amorphous Sb52Se21Te14S13 by r²SCAN+rVV10 (remark: a learned potential made the glass; this method failed its lab check; its conductivities tend to be low) → diffuson thermal conductivity (Allen-Feldman) at 300 K 0.160 W m-1 K-1, thermal diffusivity at 300 K 0.126 mm²/s
amorphous Hf66Nb34 oxide by r²SCAN+rVV10 (remark: a learned potential made the glass; this method failed its lab check; its conductivities tend to be low) → diffuson thermal conductivity (Allen-Feldman) at 300 K 0.797 W m-1 K-1, thermal diffusivity at 300 K 0.333 mm²/s
Ti0.58Hf0.37Ge0.05O2 glass by r²SCAN+rVV10 (remark: a learned potential made the glass; this method failed its lab check; its conductivities tend to be low) → diffuson thermal conductivity (Allen-Feldman) at 300 K 0.944 W m-1 K-1, thermal diffusivity at 300 K 0.369 mm²/s
Zr0.48Al0.31Hf0.21OxNy glass (N/(N+O) = 0.29) by r²SCAN+rVV10 (remark: a learned potential made the glass; this method failed its lab check; its conductivities tend to be low) → diffuson thermal conductivity (Allen-Feldman) at 300 K 0.950 W m-1 K-1, thermal diffusivity at 300 K 0.384 mm²/s
amorphous Al62La38 oxide by r²SCAN+rVV10 (remark: a learned potential made the glass; this method failed its lab check; its conductivities tend to be low) → diffuson thermal conductivity (Allen-Feldman) at 300 K 0.853 W m-1 K-1, thermal diffusivity at 300 K 0.389 mm²/s
Hf0.59Al0.41OxNy glass (N/(N+O) = 0.42) by r²SCAN+rVV10 (remark: a learned potential made the glass; this method failed its lab check; its conductivities tend to be low) → diffuson thermal conductivity (Allen-Feldman) at 300 K 0.773 W m-1 K-1, thermal diffusivity at 300 K 0.321 mm²/s
Si0.61Ba0.39O1.61 glass by r²SCAN+rVV10 (remark: a learned potential made the glass; this method failed its lab check; its conductivities tend to be low) → diffuson thermal conductivity (Allen-Feldman) at 300 K 0.490 W m-1 K-1, thermal diffusivity at 300 K 0.279 mm²/s
amorphous Hf18Ti7Te75 oxide by r²SCAN+rVV10 (remark: a learned potential made the glass; this method failed its lab check; its conductivities tend to be low) → diffuson thermal conductivity (Allen-Feldman) at 300 K 0.529 W m-1 K-1, thermal diffusivity at 300 K 0.253 mm²/s